Calculated properties

[DFT-r2SCAN] Ag3Al4 in Imm2: convex hull distance ΔE_hull = 46 meV/atom, cohesive energy Ec = 3.27 eV/atom, N(EF) = 0.35 per eV per atom, bare electronic specific heat coefficient γ = 5.67 mJ/(mol K²), volumetric mass density = 6.25 g/cm^3